{"formula": "YNi4", "sg": "C2/m", "xc": "r2SCAN + spin-orbit coupling", "magnetic anisotropy constant [MJ/m³]": 0.12, "magnetic anisotropy energy [meV per magnetic atom]": 0.013, "spin magnetisation [T]": 0.20}